Simulation summary

Within r²SCAN and HSE06, Eu2HoTaO6 (P21/c) is found to have a clamped-ion dielectric permittivity ε(∞) of 4.44, a vibrational part of the static dielectric constant of 19.5, a refr. index of 2.11, an optical birefringence of 0.019, a reflectivity below the band gap of 0.127 and an electronic dipole polarizability of 17.6 Å³ per formula unit.

palladium disulfide (C2/m, monoclinic) was studied in r²SCAN and r²SCAN+rVV10, where its clamped-ion dielectric permittivity ε(∞) equals 16.6, its vibrational part of the static dielectric constant equals 1.60, its refr. index equals 4.07, its optical birefringence equals 1.475, its reflectivity below the band gap equals 0.366 and its electronic dipole polarizability equals 11.3 Å³ per formula unit.